First-principles data

| formula | symmetry | method | remark | result |
|---|---|---|---|---|
| monoclinic TaNdO₄ | P2₁/c | HSE06 hybrid DFT | 4f levels left out | computed direct band gap 5.34 eV |
| chalcopyrite BeCN2 | I-42d | rev-vdW-DF2 | - | magnetic moment per atom 0.00 μ_B/atom |
| hexagonal Mo₂AsN | P-6m2 | r2SCAN meta-GGA | - | electrical resistivity at 300 K 30.6 μΩ·cm |
| K2CrOF5 | Cmcm | r2SCAN+U | - | theoretical density 2.97 g/cm3 |